First-principles data

K12BiInSn4O18 (Cm) (start: HSE06) was studied in derived from G0W0 from HSE06, where its band gap increase from HSE06 to G0W0 equals 1.40 eV.
Within derived from G0W0 from HSE06, Ag$_{4}$Bi$_{2}$O$_{5}$ (Pnna, No. 52) is found to have a band gap increase from HSE06 to G0W0 of 0.29 eV.